Simulation summary

compound	space group	case	theory	result
CuGeAsSe	R3m	(10-11) surface, terminated by a half layer of Cu, with As beneath and, on the other side, terminated by a half layer of Cu, with Se beneath	DFT-r2SCAN	mean surface energy 0.70 J/m²; mean tensile surface stress averaged over directions 0.8 N/m
MoAl5	R-3c	(01-12) surface, ending in Al over Al and Al and, on the other side, ending in Al over Al and Mo	DFT-r2SCAN	mean surface energy 1.41 J/m²; mean tensile surface stress averaged over directions 1.1 N/m
V4CP2	P-62m	(0001) surface, V6P5-terminated, with V6C3P beneath and, on the other side, V6C3P-terminated, with V6P5 beneath	DFT-r2SCAN	mean surface energy 2.58 J/m²; mean tensile surface stress averaged over directions 0.1 N/m
GaV7	I4/mmm	(001) surface, VGa-terminated, with 2 V beneath and, on the other side, terminated by 2 V, with 2 V and 2 V beneath	DFT-r2SCAN	mean surface energy 2.00 J/m²; mean tensile surface stress averaged over directions 1.7 N/m
Ti5C4N	R-3m	(10-11) surface, N-terminated, with Ti beneath and, on the other side, Ti-terminated, with C, Ti, C, Ti, C, Ti and C beneath	DFT-r2SCAN	mean surface energy 4.03 J/m²; mean tensile surface stress averaged over directions -0.6 N/m
Fe2ZrSi2	I4/mmm	(001) surface, Zr-terminated, with Si beneath and, on the other side, Si-terminated, with 2 Fe beneath	DFT-r2SCAN	mean surface energy 2.33 J/m²; mean tensile surface stress averaged over directions -0.6 N/m
TlMgY	P-62m	(0001) surface, Y3Tl-terminated, with Mg3Tl2 beneath and, on the other side, Mg3Tl2-terminated, with Y3Tl beneath	DFT-r2SCAN	mean surface energy 1.28 J/m²; mean tensile surface stress averaged over directions 0.4 N/m
La2Ni2Zn3Al	Cm	(100) surface, ending in La over 2 Zn and, on the other side, ending in La over ZnAl	DFT-r2SCAN	mean surface energy 1.10 J/m²; mean tensile surface stress averaged over directions 1.7 N/m
Ti3Sn5S12	Pm	(100) surface, ending in Sn over S, S, Ti (out of TiS) and S and, on the other side, ending in Sn over S (out of TiS), S, Ti and S	r²SCAN+rVV10	mean surface energy 0.38 J/m²; mean tensile surface stress averaged over directions 0.3 N/m
ZrIr2	Fd-3m	(331) surface, ending in Ir over Zr and, on the other side, ending in Zr over 3 Ir	DFT-r2SCAN	mean surface energy 2.28 J/m²; mean tensile surface stress averaged over directions 2.3 N/m
InBiO3	C2/c	(11-1) surface, O-terminated, with BiO beneath and, on the other side, O-terminated, with BiO2 beneath	DFT-r2SCAN	mean surface energy 0.89 J/m²; filled surface states above valence top 0.27 eV; mean tensile surface stress averaged over directions -0.2 N/m
Al4Ag8La	I4/mmm	(101) surface, LaAg2Al2-terminated, with Ag beneath and, on the other side, Ag-terminated, with Ag and Ag2Al2 beneath	DFT-r2SCAN	mean surface energy 1.10 J/m²; mean tensile surface stress averaged over directions 0.9 N/m
AgCuAl2Te4	I-4	(102) surface, ending in Te over AgCuAl2Te3 and, on the other side, ending in AgCuAl2Te3 over Te	r²SCAN+rVV10	mean surface energy 0.52 J/m²; empty surface states below conduction bottom 0.43 eV; mean tensile surface stress averaged over directions 0.4 N/m
Magnéli phase V5O9	P-1	(10-2) surface, terminated by a half layer of O, with 2 O and O beneath	DFT-r2SCAN	mean surface energy 1.00 J/m²; mean tensile surface stress averaged over directions 1.0 N/m
Zr4Sr3BaO12	Pm	(010) surface, Sr2O2-terminated, with 2 O beneath and, on the other side, terminated by 2 O, with 2 Zr beneath	DFT-r2SCAN	mean surface energy 1.23 J/m²; filled surface states above valence top 0.77 eV; mean tensile surface stress averaged over directions 0.8 N/m
Bi5Y4Ca	Immm	(001) surface, CaBi-terminated, with Y beneath and, on the other side, Y-terminated, with Bi beneath	r²SCAN+rVV10	mean surface energy 0.97 J/m²; mean tensile surface stress averaged over directions 1.1 N/m